formula, space group, system, method, result
antifluorite Be2C, -, "boron-on-carbon substitution, growth conditions most conducive to defect formation", r2SCAN with HSE06 band edges, formation energy with the Fermi level at midgap 0.68 eV
AgPdRhZr, Pmmm, -, PBEsol+DMFT, long-time d-shell moment in the paramagnet (maximum over sites) 0.027 μB; largest instantaneous d-electron local moment 1.169 μB; quasiparticle mass renormalisation 1.013